Computed values

We ran DFT (r2SCAN) on B6 Tc2 U1 (R-3m) and found that its conventional cell volume (hexagonal axes, 27 atoms) is 256.2 Å³.
When Ba2 Cd1 Se3 (Pnma) is calculated with MACE-MPA-0 (machine-learned potential), the volume of the unit cell (Z = 4) is 777.8 Å³.
When ZrRh6Al (P4/mmm) is calculated with DFT (r2SCAN), the unit cell volume is 115.9 Å³ and the number of atoms in the cell is 8.
When vacancy-ordered double perovskite Rb2SnCl6 (Fm-3m) is calculated with DFT (r2SCAN), the cell volume (36 atoms) is 1055 Å³.
When In4NPAs2 (P-4m2) is calculated with hybrid DFT (HSE06), the unit cell volume (Z = 1) is 190.9 Å³.
We ran r²SCAN+rVV10 on As2 Ga1 Tl1 (I-42d) and found that its cell volume (Z = 4) is 416.0 Å³.
When Fe1 Mn1 Ni3 Pt3 (Pmm2) is calculated with PET-OMat-S (machine-learned potential), the unit cell volume (8 atoms) is 105.5 Å³.
We ran DFT (r2SCAN) on 9R-zinc sulfide and found that its cell volume V (hexagonal axes, 18 atoms) is 352.4 Å³.
We ran DFT (r2SCAN) on In1 N2 Sb1 Ti4 (P-6m2) and found that its conventional cell volume is 116.1 Å³ and its number of formula units Z is 1.
When Cs2 Si1 Te6 Zn3 (C2/c) is calculated with r²SCAN+rVV10, the cell volume is 3355 Å³, the number of formula units Z is 8 and the volume per atom is 34.95 Å³.
When Bi1 Co1 Ge1 O5 (P2_1/c) is calculated with r²SCAN+U+rVV10, the volume of the unit cell (Z = 4) is 422.4 Å³.
We ran DFT (r2SCAN) on Cr3Si-type Nb3Sb and found that its conventional cell volume (8 atoms) is 147.3 Å³.
We ran DFT (r2SCAN) on Co2 Fe5 S8 (P-42m) and found that its cell volume is 288.3 Å³, its number of atoms in the cell is 15 and its volume per atom is 19.22 Å³.
When I2 Pt2 Te1 (I-4m2) is calculated with r²SCAN+D4, the volume of the unit cell (Z = 2) is 305.2 Å³ and the volume per atom is 30.52 Å³.
When RbBa23Sr8O32 (P4/mmm) is calculated with DFT (r2SCAN), the cell volume V (64 atoms) is 1302 Å³.
We ran B3LYP on hcp Zn (P63/mmc) and found that its cell volume is 33.78 Å³ and its number of atoms in the cell is 2.
When Ag1 Ba2 Cu1 O4 (I4/mmm) is calculated with DFT (r2SCAN), the cell volume (Z = 2) is 255.4 Å³.
When titanium orthosilicate (Cmmm) is calculated with DFT (LDA), the volume of the conventional unit cell (Z = 2) is 107.4 Å³ and the volume per atom is 8.947 Å³.
We ran GAM on Al3 Ga1 P2 Sb2 (R3m) and found that its conventional cell volume (hexagonal axes) is 612.0 Å³ and its number of formula units Z is 3.
We ran r²SCAN+U on Cr1 In1 O2 (R-3m) and found that its unit cell volume (hexagonal axes) is 151.7 Å³, its number of formula units Z is 3 and its volume per atom is 12.64 Å³.
When S1 Se5 Ti2 Zr1 (P3m1) is calculated with rVV10, the volume of the conventional unit cell is 208.3 Å³ and the number of atoms in the cell is 9.
We ran hybrid DFT (HSE06) on RuCu3 (Cmmm) and found that its unit-cell volume is 99.02 Å³ and its number of formula units Z is 2.
We ran DFT (r2SCAN) on Bi3 Ir1 O7 (Cmcm) and found that its cell volume is 616.9 Å³, its number of formula units Z is 4 and its volume per atom is 14.02 Å³.
When ordered Hf4In0.5Ga0.5C2Te (Imm2) is calculated with DFT-PBEsol, the conventional cell volume (32 atoms) is 538.1 Å³ and the volume per atom is 16.82 Å³.